formula & space group & case & method & remark & result & experiment \\
\hline
SrMg$_{2}$N$_{2}$ & P4mm, #99 & Si-for-N substitution (site 2 of 2), sublattice concentration 1/16 & r²SCAN & - & length of lattice vector a 3.841 angstrom; lattice parameter c 5.710 angstrom; mean dopant-site bond length (CN = 4) 2.717 angstrom; relative variation of the volume per atom 3.642 % & - \\
inverse spinel Fe$_{2}$TiO$_{4}$ & Imma, #74 & - & PBE0 & - & length of lattice vector a 5.862 angstrom; b-axis lattice constant 5.951 angstrom; lattice parameter c 8.882 angstrom & - \\
Mn$_{2}$Fe$_{3}$Pd$_{3}$Ni$_{2}$ & P4mm, #99 & - & PBEsol & not the ground state & length of lattice vector a 2.683 angstrom; lattice parameter c 17.61 angstrom & - \\
hcp Fe & - & biaxially strained by +0.75% in the (11$\bar{2}$0) plane & r²SCAN & - & length of lattice vector a 2.445 angstrom; lattice parameter c 3.874 angstrom; mass per unit volume 9.303 g/cm3; mean nearest-neighbor separation 2.393 angstrom; smallest first-neighbour distance of iron 2.393 angstrom; longest Fe–neighbour distance in the first coordination sphere 2.445 angstrom & unstrained Fe (Im-3m): density = 7870 kg/m³ (at STP) \\
CdSnO$_{3}$ & Pnma, #62 & Bi-for-Sn substitution, x_Bi = 12.5% & r²SCAN & - & length of lattice vector a 5.637 angstrom; b-axis lattice constant 7.966 angstrom; lattice parameter c 5.510 angstrom; mean dopant-site bond length (CN = 6) 2.183 angstrom; relative variation of the volume per atom 2.082 % & - \\
Zr$_{6}$Ta$_{3}$Ir$_{2}$Rh & Cmmm, #65 & - & PBEsol & - & length of lattice vector a 4.649 angstrom; b-axis lattice constant 13.95 angstrom; lattice parameter c 6.820 angstrom; mass per unit volume 11.84 g/cm3; mean nearest-neighbor separation 2.852 angstrom; smallest first-neighbour distance of tantalum 2.936 angstrom & - \\
EuCoZn3 & Pm-3m & at 15 GPa & PBEsol & - & length of lattice vector a 4.334 angstrom; mass per unit volume 8.304 g/cm3; mean nearest-neighbor separation 2.346 angstrom; ⟨d⟩ from the Eu site to its 12 NNs 3.064 angstrom & - \\
BaAuP & P-6m2 & +0.5% uniaxial strain along [0001] & r²SCAN & - & length of lattice vector a 4.411 angstrom; lattice parameter c 13.78 angstrom; mass per unit volume 7.835 g/cm3; mean nearest-neighbor separation 2.839 angstrom; smallest first-neighbour distance of phosphorus 2.547 angstrom; longest P–neighbour distance in the first coordination sphere 2.547 angstrom & - \\
SrNi$_{4}$O$_{8}$ & R$\bar{3}$m, #166 & Co-for-Ni substitution (site 1 of 2), x_Co = 6.25% & PBEsol & - & length of lattice vector a 5.644 angstrom; lattice parameter c 17.52 angstrom; mean dopant-site bond length (CN = 6) 1.881 angstrom; relative variation of the volume per atom -0.524 % & - \\
ordered AlAs$_{0.8}$Sb$_{0.2}$ & I$\bar{4}$m2, #119 & [001] axis strained uniaxially by +0.5% & r²SCAN & - & length of lattice vector a 4.082 angstrom; lattice parameter c 28.99 angstrom; mass per unit volume 3.825 g/cm3; mean nearest-neighbor separation 2.490 angstrom; smallest first-neighbour distance of aluminum 2.475 angstrom; longest Al–neighbour distance in the first coordination sphere 2.619 angstrom & - \\
L12 ScAl$_{3}$ & Pm$\bar{3}$m, #221 & - & r2SCAN+D3 & - & length of lattice vector a 4.061 angstrom & a = 4.1 Å (Cu3Au type) \\
ordered AlAs$_{0.4}$Sb$_{0.6}$ & I$\bar{4}$m2, #119 & biaxially strained by +2% in the (001) plane & r²SCAN & - & length of lattice vector a 4.316 angstrom; lattice parameter c 29.30 angstrom; mass per unit volume 3.955 g/cm3; mean nearest-neighbor separation 2.585 angstrom; smallest first-neighbour distance of arsenic 2.533 angstrom; longest As–neighbour distance in the first coordination sphere 2.534 angstrom & - \\
V$_{3}$FePt$_{12}$ & P4/mmm, #123 & - & PBEsol & - & length of lattice vector a 3.864 angstrom; lattice parameter c 15.48 angstrom & - \\
Zr$_{3}$Ti$_{3}$N & P1, #1 & at 6 GPa & r²SCAN & - & length of lattice vector a 4.871 angstrom; b-axis lattice constant 5.158 angstrom; lattice parameter c 5.418 angstrom; mass per unit volume 5.925 g/cm3; mean nearest-neighbor separation 2.130 angstrom; smallest first-neighbour distance of zirconium 2.200 angstrom & - \\
Zr$_{2}$Fe$_{2}$Al & Immm, #71 & - & r²SCAN & - & length of lattice vector a 4.079 angstrom; b-axis lattice constant 5.157 angstrom; lattice parameter c 7.658 angstrom; mass per unit volume 6.620 g/cm3; mean nearest-neighbor separation 2.425 angstrom; smallest first-neighbour distance of aluminum 2.547 angstrom & - \\
MnCu$_{2}$Zn & P4/mmm, #123 & - & PBEsol & - & length of lattice vector a 2.650 angstrom; lattice parameter c 6.913 angstrom; mass per unit volume 8.465 g/cm3; mean nearest-neighbor separation 2.548 angstrom & - \\
Bi$_{2}$Se$_{3}$ & C2/m, #12 & at 2 GPa & HSE06+D3 & - & length of lattice vector a 14.63 angstrom; b-axis lattice constant 3.987 angstrom; lattice parameter c 9.193 angstrom; mass per unit volume 8.124 g/cm3; mean nearest-neighbor separation 2.722 angstrom; smallest first-neighbour distance of bismuth 2.713 angstrom & Bi2Se3 (R-3m) at ambient pressure: density = 7.27 g/cm³ (solid at its melting point) \\
rock salt PbS & - & - & rev-vdW-DF2 & - & length of lattice vector a 5.965 angstrom & a = 5.936 Å (galena) \\
Na2PbSnCl6 & R3 & -2% uniaxial strain along [0001] & r²SCAN & - & length of lattice vector a 7.337 angstrom; lattice parameter c 18.29 angstrom; mass per unit volume 3.415 g/cm3; mean nearest-neighbor separation 2.728 angstrom; smallest first-neighbour distance of chlorine 2.702 angstrom; longest Cl–neighbour distance in the first coordination sphere 3.058 angstrom & - \\
Zr$_{2}$NiSi & Pmma, #51 & - & r²SCAN & - & length of lattice vector a 3.753 angstrom; b-axis lattice constant 3.672 angstrom; lattice parameter c 10.01 angstrom; mass per unit volume 6.479 g/cm3; mean nearest-neighbor separation 2.567 angstrom & - \\
ordered KTa$_{0.5}$Nb$_{0.5}$O$_{3}$ & Imm2, #44 & biaxially strained by -2% in the (010) plane & r²SCAN & - & length of lattice vector a 5.562 angstrom; b-axis lattice constant 8.030 angstrom; lattice parameter c 5.574 angstrom; mass per unit volume 5.977 g/cm3; perpendicular strain ε$_{⊥}$ along the (010) normal 0.880 % & - \\
LaTaN$_{2}$O & Fmmm, #69 & - & r²SCAN & - & length of lattice vector a 7.916 angstrom; b-axis lattice constant 8.032 angstrom; lattice parameter c 8.274 angstrom; mass per unit volume 9.189 g/cm3; mean nearest-neighbor separation 2.148 angstrom; smallest first-neighbour distance of oxygen 2.039 angstrom & - \\
WV$_{2}$S$_{2}$Se$_{4}$ & P3m1, #156 & ferromagnetic configuration & rev-vdW-DF2 & - & length of lattice vector a 3.255 angstrom; lattice parameter c 19.47 angstrom; mass per unit volume 6.189 g/cm3; mean nearest-neighbor separation 2.463 angstrom & - \\
SrWF6 & P312 & - & r²SCAN & - & length of lattice vector a 5.394 angstrom; lattice parameter c 5.377 angstrom; mass per unit volume 4.723 g/cm3; mean nearest-neighbor separation 2.025 angstrom & - \\